PBE gives SnSi₄C₃Ge₂ (R3m, No. 160) a conventional cell volume (hexagonal axes) of 473.1 Å³ and a number of formula units Z of 3.

r²SCAN gives Ru₂Ba₃O₁₀ (P1̄, No. 2) a unit cell volume of 229.2 Å³ and a number of formula units Z of 1.

rVV10 gives Ti3Se2S4 (C2/m) a cell volume (18 atoms) of 370.8 Å³.

PBEsol predicts that TiSnSr₂O₆ (Pmm2, No. 25) has a cell volume (10 atoms) of 126.9 Å³.

PBEsol predicts that LaRhGa4Si2 (P4/mmm) has a volume of the conventional unit cell of 143.5 Å³, a number of atoms in the cell of 8 and a volume per atom of 17.93 Å³.

r2SCAN+rVV10 predicts that C22H14Br2O2 (P-1) has a volume of the conventional unit cell (Z = 2) of 824.8 Å³.

LDA gives Hg₂AsI₂ (P1̄, No. 2) a volume of the conventional unit cell (Z = 2) of 278.8 Å³.

PBEsol gives LiSiNO (Pca2₁, No. 29) a unit cell volume of 157.2 Å³ and a number of formula units Z of 4.

r2SCAN+rVV10 gives IrPd₃Te₈ (C2/m, No. 12) a cell volume of 588.7 Å³ and a number of formula units Z of 2.

r²SCAN gives KLaSTe (R3m) a unit cell volume (hexagonal axes) of 406.4 Å³, a number of formula units Z of 3 and a volume per atom of 33.87 Å³.

PET-OMat-S (machine-learned potential) gives Ni₄Pt₄CoFe₃ (Pmm2, No. 25) a unit-cell volume (Z = 1) of 154.1 Å³ and a volume per atom of 12.84 Å³.

rVV10 predicts that ScBr₂I (C2/m, No. 12) has a unit cell volume of 530.7 Å³ and a number of atoms in the cell of 16.

PET-OMat-S (machine-learned potential) predicts that VHfAl₂N₄ (R3m, No. 160) has a volume of the unit cell (hexagonal axes, 24 atoms) of 226.5 Å³.

r2SCAN+rVV10 gives NpTlK₂Se₄ (P2/m, No. 10) a unit cell volume of 237.8 Å³ and a number of atoms in the cell of 8.

r²SCAN gives Np₂RbF₈ (C2/m, No. 12) a cell volume (Z = 2) of 347.4 Å³ and a volume per atom of 15.79 Å³.

HSE06 predicts that Ca₄LaO₁₀B₃ (Cm, No. 8) has a unit cell volume of 466.9 Å³, a number of formula units Z of 2 and a volume per atom of 12.97 Å³.

HSE06 predicts that Zn₃HgSSe₃ (Cm, No. 8) has a unit cell volume of 379.7 Å³ and a number of formula units Z of 2.

PBEsol gives Nb₃HfSi₄ (Pmmn, No. 59) a unit-cell volume (Z = 2) of 254.2 Å³.

PW91 predicts that CrTaN₂ (P6̄, No. 174) has a volume of the unit cell of 124.6 Å³ and a number of formula units Z of 3.

PBEsol predicts that TiHf2ZrSi4 (Pmmm) has a cell volume of 131.4 Å³ and a number of formula units Z of 1.

r2SCAN+SOC gives La3Ru2Cu4 (C2/m) a unit cell volume (18 atoms) of 373.8 Å³ and a volume per atom of 20.76 Å³.

PBE gives WBaO₄ (I4₁/amd, No. 141) a volume of the unit cell (Z = 4) of 474.5 Å³.

r2SCAN+rVV10 gives antiperovskite Ca3NBi (Pm-3m) a unit cell volume (5 atoms) of 116.5 Å³ and a volume per atom of 23.29 Å³.

r²SCAN gives ScRh5 (Cmmm) a unit cell volume of 173.8 Å³ and a number of formula units Z of 2.

PBE+D3(BJ) predicts that W2S3Te (Imm2) has a conventional cell volume of 464.4 Å³ and a number of formula units Z of 4.

r²SCAN predicts that Ge₂IrO₆ (Cmmm, No. 65) has a unit cell volume (36 atoms) of 353.5 Å³.

r²SCAN gives ordered TiGe₁.₅Si₀.₅ (Pmma, No. 51) a volume of the conventional unit cell (12 atoms) of 187.2 Å³ and a volume per atom of 15.60 Å³.

PBE gives CoTb₂Ge₃ (P6/mmm, No. 191) a volume of the conventional unit cell (12 atoms) of 238.6 Å³ and a volume per atom of 19.88 Å³.

PET-MAD-S 1.6 (machine-learned potential) gives AlNi (Pnma, No. 62) a unit cell volume (Z = 4) of 94.82 Å³ and a volume per atom of 11.85 Å³.

PBEsol predicts that Ga₅As₂Sb₃ (R3m, No. 160) has a unit cell volume (hexagonal axes) of 786.3 Å³, a number of formula units Z of 3 and a volume per atom of 26.21 Å³.

PBE+D3 gives Se (P3₁21, No. 152) a unit cell volume (3 atoms) of 76.95 Å³.

HSE06 predicts that Th3P4-type La₃Te₄ has a unit cell volume of 899.1 Å³, a number of formula units Z of 4 and a volume per atom of 32.11 Å³.